Computed values

| formula | space group | theory | result |
|---|---|---|---|
| SrAu10Zn2 | Fmmm | DFT (r2SCAN) | energy above hull 19 meV/atom; cohesive energy 3.29 eV/atom; states at Fermi level 0.27 per eV per atom; unenhanced Sommerfeld coefficient 8.3 mJ/(mol K²); density 14.91 g/cm³; formation energy with spin-orbit coupling -0.288 eV/atom |
| CaLaPtGa | Amm2 | DFT (r2SCAN) | energy above hull 70 meV/atom; cohesive energy 4.50 eV/atom; states at Fermi level 0.73 per eV per atom; unenhanced Sommerfeld coefficient 6.84 mJ/(mol K²); density 7.20 g/cm³; formation energy with spin-orbit coupling -0.853 eV/atom |
| CaAu2Bi2 | P21/m | r2SCAN+rVV10 | energy above hull 92 meV/atom; cohesive energy 3.38 eV/atom; states at Fermi level 0.20 per eV per atom; unenhanced Sommerfeld coefficient 2.35 mJ/(mol K²); density 10.59 g/cm³; formation energy with spin-orbit coupling -0.366 eV/atom |
| Cu2Au3Zn | Cmmm | DFT (r2SCAN) | energy above hull 4 meV/atom; cohesive energy 3.37 eV/atom; states at Fermi level 0.29 per eV per atom; unenhanced Sommerfeld coefficient 4.08 mJ/(mol K²); density 14.6 g/cm³; formation energy with spin-orbit coupling -0.125 eV/atom |
| Ca2Pd3CuGe4 | P-4m2 | DFT (r2SCAN) | energy above hull 49 meV/atom; cohesive energy 4.19 eV/atom; states at Fermi level 0.44 per eV per atom; unenhanced Sommerfeld coefficient 10.4 mJ/(mol K²); density 6.76 g/cm³ |
| Cu5In | P4/mmm | DFT (r2SCAN) | energy above hull 69 meV/atom; cohesive energy 3.60 eV/atom; states at Fermi level 0.30 per eV per atom; unenhanced Sommerfeld coefficient 4.20 mJ/(mol K²); density 9.12 g/cm³ |
| MnRhSe2 | Pmm2 | r2SCAN+rVV10 | energy above hull 244 meV/atom; cohesive energy 4.11 eV/atom; states at Fermi level 0.74 per eV per atom; unenhanced Sommerfeld coefficient 7.00 mJ/(mol K²); density 6.38 g/cm³ |
| Ba2ZnSi3 | Fmmm | DFT (r2SCAN) | energy above hull 0.0 meV/atom; cohesive energy 3.76 eV/atom; states at Fermi level 0.49 per eV per atom; unenhanced Sommerfeld coefficient 6.90 mJ/(mol K²); density 4.55 g/cm³ |
| LaNiGa11 | C2/m | DFT (r2SCAN) | energy above hull 145 meV/atom; cohesive energy 3.24 eV/atom; states at Fermi level 0.35 per eV per atom; unenhanced Sommerfeld coefficient 10.8 mJ/(mol K²); density 6.90 g/cm³ |
| TiTa3Ir4 | P4/mmm | DFT (r2SCAN) | energy above hull 10 meV/atom; cohesive energy 7.85 eV/atom; states at Fermi level 0.67 per eV per atom; unenhanced Sommerfeld coefficient 12.64 mJ/(mol K²); density 18.12 g/cm³; formation energy with spin-orbit coupling -0.723 eV/atom |
| Rb4IrF10 | I4/m | DFT (r2SCAN) | energy above hull 57 meV/atom; cohesive energy 3.53 eV/atom; states at Fermi level 0.57 per eV per atom; unenhanced Sommerfeld coefficient 20.1 mJ/(mol K²); density 4.23 g/cm³; formation energy with spin-orbit coupling -2.276 eV/atom |
| Sr3Rh2Zn3 | Pnma | DFT (r2SCAN) | energy above hull 22 meV/atom; cohesive energy 2.96 eV/atom; states at Fermi level 0.51 per eV per atom; unenhanced Sommerfeld coefficient 9.68 mJ/(mol K²); density 5.78 g/cm³ |